Computed values

PBEsol+DMFT run on Hf6VZn5 (space group Cmmm, #65), (010) surface, 13.9-Å-thick slab finished: Sommerfeld coefficient γ = 26.82 mJ/(mol K²)
r2SCAN, harmonic run on zinc-blende BeSe (space group F-43m, #216) finished: upper edge divided by lower edge of the lowest-frequency gap in the r2SCAN phonon spectrum (set to 1 without a gap) = 2, r2SCAN-calculated energy of zero-point motion = 60.6 meV atom⁻¹, vibrational entropy S_vib at 298 K (r2SCAN) = 42.8 J/(mol K)
r2SCAN run on Yb3H8 (space group P-31m, #162) finished: energy above hull (E_hull) = 22 meV atom⁻¹, cohesive energy (E_coh) = 2.87 eV/atom, N(E_F) = 1.04 per eV per atom, unrenormalized Sommerfeld coefficient γ_0 = 27.1 mJ/(mol K²), volumetric mass density = 8.51 g cm⁻³, DFT+SOC formation energy = -0.644 eV/atom
r2SCAN run on Ca5Al2Si2N8 (space group Pbcn) finished: vibrational entropy at 50 K = 8 J/(mol K), vibrational entropy at 100 K = 53 J/(mol K), vibrational entropy at 200 K = 168 J/(mol K), vibrational entropy at 298 K = 275 J/(mol K), vibrational entropy at 600 K = 517 J/(mol K), vibrational entropy at 1000 K = 721 J/(mol K)